[PBE] La4FeSb2Se10 [#57]: cell volume V (68 atoms) = 1741 Å³, volume per atom = 25.61 Å³